With PBE+D3(BJ), we obtain for IrS2 (P-3m1) a conventional cell volume of 50.28 Å³ and a number of formula units Z of 1.